Simulation summary

We ran r2SCAN+rVV10 on Cs2PaS3 in Cmcm and found that its energy above hull is 62 meV/atom, its cohesive energy is 4.63 eV/atom, its density is 4.44 g/cm³ and its formation energy with spin-orbit coupling is -1.687 eV/atom.